Nb₃TiO₆ (R3̄) by DFT-HSE06 -> total magnetization 0.00 μB per formula unit
h-RuZrAs by DFT-r2SCAN -> total magnetization 0.00 μB per formula unit
Zn₂La₃Ca (Pmc2₁) by DFT-r2SCAN -> total magnetization 0.00 μB per formula unit
Sn₂NaS₃ (Immm) by r2SCAN+rVV10 -> total magnetization 0.00 μB per formula unit
Ag₃VO₄ (silver orthovanadate) (P4̄3n) by DFT-r2SCAN -> total magnetization 0.00 μB per formula unit
IrVGe (P6̄m2) by DFT-r2SCAN -> total magnetization 0.00 μB per formula unit